Calculated properties

crystal & symmetry & theory & result \\
\hline
rhombohedral Ni3Zn3Ga & R-3m & rev-vdW-DF2 & cell volume (hexagonal axes, Z = 3) 277.4 Å³ \\
MnP-type CrP & - & PBEsol & cell volume (Z = 4) 93.85 Å³ \\
La5Cu2Au & I4/mcm & r2SCAN & cell volume (32 atoms) 905.3 Å³ \\
Pd & - & LDA & cell volume 56.33 Å³; number of atoms in the cell 4 \\
monoclinic SrMgSn2Se4 & P2/m & PBEsol & cell volume (Z = 1) 209.3 Å³ \\
orthorhombic Cr3Hf2ZrN6 & Amm2 & SevenNet-0 (machine-learned potential) & cell volume 252.6 Å³; number of formula units Z 2 \\
orthorhombic SrCaAuZn & Amm2 & r2SCAN & cell volume 224.2 Å³; number of atoms in the cell 8 \\
BaSr2SnO & P4/mmm & MACE-MPA-0+D3(BJ) (machine-learned potential) & cell volume (5 atoms) 143.3 Å³; volume per atom 28.66 Å³ \\
orthorhombic Fe3Co & Pmma & PET-OMat-S (machine-learned potential) & cell volume 92.00 Å³; number of formula units Z 2; volume per atom 11.50 Å³ \\
LuNi3Cu2 & P6/mmm & r2SCAN & cell volume 79.79 Å³; number of formula units Z 1 \\
tetragonal Mg3Y2Sc & P4/mmm & r2SCAN & cell volume (6 atoms) 157.3 Å³; volume per atom 26.21 Å³ \\
TiHfGe2Si2 & F222 & PBE & cell volume 388.9 Å³; number of atoms in the cell 24 \\